{"formula": "monoclinic Rh6PtZn", "sg": "C2/m", "xc": "DFT-r2SCAN", "unit cell volume (16 atoms) [Å³]": 221.8, "volume per atom [Å³]": 13.86}
{"formula": "rhombohedral Tl3TaS4", "sg": "R3c", "xc": "DFT-r2SCAN", "unit-cell volume (hexagonal axes, Z = 6) [Å³]": 1536}